At the r2SCAN+rVV10 level, trigonal Pr$_2$O$_3$(0001) with a hexagonal MoTe$_2$(0001) overlayer shows a work of interfacial separation of 0.371 J m⁻², a closest atomic contact across the interface of 3.28 angstrom and an interface dipole of 0.00673 eV.

At the r2SCAN+rVV10 level, cubic SrO(100) with a cubic BaTe(100) overlayer shows a work of interfacial separation of 0.549 J m⁻², a closest atomic contact across the interface of 2.74 angstrom and an interface dipole of 1.46 eV.

According to r2SCAN+rVV10, cubic SrO(100) with a cubic Ta$_3$Al$_2$C(100) overlayer (remark: this method failed a lab check: work of separation) has a work of interfacial separation of 1.81 J m⁻².

At the r2SCAN+rVV10 level, rhombohedral RbDyO$_2$(0001) with a cubic CsPbBr$_3$(100) overlayer shows a work of interfacial separation of 0.303 J m⁻², a closest atomic contact across the interface of 3.35 angstrom and an interface dipole of 1.56 eV.

At the r2SCAN+rVV10 level, tetragonal CuInSe$_2$(101) with an orthorhombic Ba$_2$ZnSb$_2$(110) overlayer shows a work of interfacial separation of 0.765 J m⁻², a closest atomic contact across the interface of 2.63 angstrom and an interface dipole of -2.82 eV.

According to r2SCAN+rVV10, Pm-3m MgPd(110) on Pca21 ZrO2(110), fit 2 (remark: this method failed a lab check: work of separation) has a work of interfacial separation of 1.27 J m⁻².

At the r2SCAN+rVV10 level, tetragonal SnO$_2$(101) with a rhombohedral Ba$_3$P$_2$O$_8$(0001) overlayer shows a work of interfacial separation of 0.48 J m⁻², a closest atomic contact across the interface of 2.91 angstrom and an interface dipole of -1.24 eV.

According to r2SCAN+rVV10, cubic HfIr$_3$(100) with a cubic Ir(100) overlayer, lattice match 2 has a work of interfacial separation of 7.34 J m⁻², a closest atomic contact across the interface of 2.78 angstrom and a contact potential of 0.807 eV.